Computed values

- alpha-CrPO4-type SrCo2Fe(PO4)3: r2SCAN+U field gradient Vzz (Sr) 5.51 ×10²¹ V/m², field gradient's asymmetry (Sr) 0.79, quadrupole coupling size (Sr) 40.7 MHz, highest NQR line (Sr) 6.42 MHz, field gradient Vzz (Co) -9.31 ×10²¹ V/m², field gradient's asymmetry (Co) 0.83
- orthorhombic ordered Ta0.25Nb0.75Ir (Pmma): r2SCAN field gradient Vzz (Ta) -7.46 ×10²¹ V/m², quadrupole coupling size (Ta) 572 MHz, highest NQR line (Ta) 112 MHz
- monoclinic MoNiPt6 (C2/m): r2SCAN field gradient Vzz (Mo) -1.41 ×10²¹ V/m², field gradient's asymmetry (Mo) 0.29, quadrupole coupling size (Mo) 0.752 MHz, highest NQR line (Mo) 0.222 MHz, field gradient Vzz (Ni) 6.39 ×10²¹ V/m²
- tetragonal CaYS2 (P4/mmm): r2SCAN field gradient Vzz (Ca) 0.22 ×10²¹ V/m², field gradient's asymmetry (Ca) 0.00, quadrupole coupling size (Ca) 0.218 MHz, highest NQR line (Ca) 0.047 MHz, field gradient Vzz (Y) 0.10 ×10²¹ V/m², field gradient's asymmetry (Y) 0.00
- tetragonal EuMg2H6 (P4/mmm): r2SCAN field gradient Vzz (Eu) 0.25 ×10²¹ V/m², field gradient's asymmetry (Eu) 0.00, quadrupole coupling size (Eu) 5.42 MHz, highest NQR line (Eu) 1.62 MHz, field gradient Vzz (Mg) -0.71 ×10²¹ V/m², field gradient's asymmetry (Mg) 0.00
- triclinic HgAsP (P-1): r2SCAN+rVV10 field gradient Vzz (As) -7.90 ×10²¹ V/m², field gradient's asymmetry (As) 0.89, quadrupole coupling size (As) 59.4 MHz, highest NQR line (As) 33.4 MHz, field gradient Vzz (P) -4.68 ×10²¹ V/m², field gradient's asymmetry (P) 0.32
- monoclinic C12H8Br2O4S2 (C2/c): r2SCAN+rVV10 field gradient Vzz (S) 19.3 ×10²¹ V/m², field gradient's asymmetry (S) 0.93, quadrupole coupling size (S) 32.4 MHz, highest NQR line (S) 18.4 MHz, field gradient Vzz (Br) 79.3 ×10²¹ V/m², field gradient's asymmetry (Br) 0.03
- monoclinic Sc3Cu2Ge4 (C2/m): r2SCAN field gradient Vzz (Cu) 1.25 ×10²¹ V/m², field gradient's asymmetry (Cu) 0.05, quadrupole coupling size (Cu) 6.63 MHz, highest NQR line (Cu) 3.31 MHz
- tetragonal LaPtAgAl2 (P4/nmm): r2SCAN field gradient Vzz (La) 9.60 ×10²¹ V/m², field gradient's asymmetry (La) 0.00, quadrupole coupling size (La) 47.8 MHz, highest NQR line (La) 10.3 MHz, field gradient Vzz (Ag) -1.85 ×10²¹ V/m², field gradient's asymmetry (Ag) 0.00
- Ti3PdPt2In2Al (Amm2): r2SCAN field gradient Vzz (Pd) 2.66 ×10²¹ V/m², field gradient's asymmetry (Pd) 0.22, quadrupole coupling size (Pd) 42.4 MHz, highest NQR line (Pd) 12.6 MHz, field gradient Vzz (In) 8.20 ×10²¹ V/m², field gradient's asymmetry (In) 0.25
- Rb2UI6 (P21/c): r2SCAN+U field gradient Vzz (Rb) -0.94 ×10²¹ V/m², field gradient's asymmetry (Rb) 0.61, quadrupole coupling size (Rb) 3.03 MHz, highest NQR line (Rb) 1.60 MHz
- monoclinic YPtAl3 (P21/m): r2SCAN field gradient Vzz (Y) 7.04 ×10²¹ V/m², field gradient's asymmetry (Y) 0.02